| Crystal | Symmetry | Theory | Result |
|---|---|---|---|
| tetragonal LaVO4 | I41/amd | LDA+U | cell volume V 351.5 Å³; number of atoms in the cell 24 |
| MgGe2Zn4O7 | R3m | MACE-MPA-0 (machine-learned potential) | cell volume V (hexagonal axes, Z = 3) 568.9 Å³; volume per atom 13.54 Å³ |
| YPd2Ga | Pnma | r2SCAN | cell volume V (16 atoms) 291.2 Å³; volume per atom 18.20 Å³ |
| Ti3Mn4Cr | Im-3m | MACE-MPA-0 (machine-learned potential) | cell volume 204.8 Å³; number of formula units Z 2 |
| Ba3Pb5 | Cmcm | PBE | volume of the unit cell 1215 Å³; number of formula units Z 4 |
| titanium(II) selenide | P-6m2 | LDA | unit cell volume 32.16 Å³; number of atoms in the cell 2; volume per atom 16.08 Å³ |
| V3Ni2 | I4/mmm | MEAM (force field) | conventional cell volume (10 atoms) 126.2 Å³ |
| GeZr3O8 | I4/mmm | PBE | unit cell volume (24 atoms) 259.2 Å³ |
| FrLi2At3 | Cmcm | r²SCAN+rVV10 | volume of the unit cell (24 atoms) 987.6 Å³; volume per atom 41.15 Å³ |
| Ba2AgAu | Amm2 | r2SCAN | conventional cell volume 279.3 Å³; number of formula units Z 2 |
| cubic Li3Bi | Fm-3m | r2SCAN | volume of the conventional unit cell 298.4 Å³; number of atoms in the cell 16; volume per atom 18.65 Å³ |
| AlSbSe3 | Cmc21 | HSE06+D3 | unit cell volume 521.6 Å³; number of atoms in the cell 20; volume per atom 26.08 Å³ |
| TlFeO3 | P6_3/mmc | r²SCAN+rVV10 | volume of the conventional unit cell (10 atoms) 123.9 Å³; volume per atom 12.39 Å³ |
| BaMgAu2In2 | P-3m1 | LDA | unit cell volume (6 atoms) 146.5 Å³ |
| AsSeCl | P6_3mc | LDA | unit cell volume 135.7 Å³; number of formula units Z 2; volume per atom 22.62 Å³ |
| Ta2CCl | R-3m | r2SCAN | cell volume V (hexagonal axes) 368.9 Å³; number of formula units Z 6 |